At the r2SCAN with HSE06's shift level, amorphous Hf50Y28Ti14Zr8 oxide (remark: a learned potential made the glass) shows a computed E_Tauc of 4.469 eV and a refractive index at 633 nm of 2.123. According to r2SCAN with HSE06's shift, Hf0.68La0.19Al0.07Zr0.06O1.87 glass (remark: a learned potential made the glass) has a computed E_Tauc of 5.401 eV and a refractive index at 633 nm of 2.076. According to r2SCAN with HSE06's shift, amorphous Si71Na19Al10 oxide (remark: a learned potential made the glass) has a computed E_Tauc of 6.607 eV and a refractive index at 633 nm of 1.459. At the r2SCAN with HSE06's shift level, amorphous Si63Al37 oxynitride with 43% N (remark: a learned potential made the glass) shows a computed E_Tauc of 5.293 eV and a refractive index at 633 nm of 1.789. According to r2SCAN with HSE06's shift, As15Ge25Te60 glass (remark: a learned potential made the glass; this method failed a lab check: Tauc gap, between like materials) has a computed E_Tauc of 0.665 eV. According to r2SCAN with HSE06's shift, Pb0.5Ti0.5O1.5 glass (remark: a learned potential made the glass) has a computed E_Tauc of 3.50 eV. At the r2SCAN with HSE06's shift level, As0.5Te0.4Se0.1 glass (remark: a learned potential made the glass; this method failed a lab check: Tauc gap, between like materials) shows a computed E_Tauc of 0.801 eV. According to r2SCAN with HSE06's shift, As31Ge24Se37Te8 glass (remark: a learned potential made the glass; this method failed a lab check: Tauc gap, between like materials) has a computed E_Tauc of 0.985 eV. At the r2SCAN with HSE06's shift level, As7S69Se24 glass (remark: a learned potential made the glass; this method failed a lab check: Tauc gap, between like materials) shows a computed E_Tauc of 2.105 eV. At the r2SCAN with HSE06's shift level, Si0.63Al0.37OxNy glass (N/(N+O) = 0.3) (remark: a learned potential made the glass) shows a computed E_Tauc of 5.525 eV and a refractive index at 633 nm of 1.707. According to r2SCAN with HSE06's shift, amorphous Si54Ca35Al11 oxide (remark: a learned potential made the glass) has a computed E_Tauc of 6.36 eV and a refractive index at 633 nm of 1.605. According to r2SCAN with HSE06's shift, As6S26Se68 glass (remark: a learned potential made the glass; this method failed a lab check: Tauc gap, between like materials) has a computed E_Tauc of 1.595 eV. At the r2SCAN with HSE06's shift level, Al0.61Ti0.17Zr0.15Si0.07O1.695 glass (remark: a learned potential made the glass) shows a computed E_Tauc of 4.526 eV and a refractive index at 633 nm of 1.890. At the r2SCAN with HSE06's shift level, Si0.37Hf0.36Zr0.27O2 glass (remark: a learned potential made the glass) shows a computed E_Tauc of 5.379 eV and a refractive index at 633 nm of 1.904.